## Ga₃Zn₂Ca (P6/mmm)
PBEsol results
volume of the conventional unit cell: 110.4 Å³
number of atoms in the cell: 6

## H₂Te (P2₁/m)
r²SCAN+rVV10 results
unit cell volume: 115.4 Å³
number of atoms in the cell: 6